First-principles data

Calculations on HfTiN2 (P4/mmm, #123) with PET-MAD-S 1.6 (machine-learned potential) yield a unit-cell volume (4 atoms) of 42.83 Å³ and a volume per atom of 10.71 Å³.
With r2SCAN meta-GGA, we obtain for Ca3Co2O6 (R-3c) a unit-cell volume (hexagonal axes) of 733.3 Å³ and a number of formula units Z of 6.
Calculations on TaNbSi (Fmmm, #69) with PET-MAD-S 1.6 (machine-learned potential) yield a unit cell volume (24 atoms) of 387.6 Å³ and a volume per atom of 16.15 Å³.
With r2SCAN meta-GGA, we obtain for Ni2InTe (Pbcm, #57) a cell volume (16 atoms) of 278.7 Å³.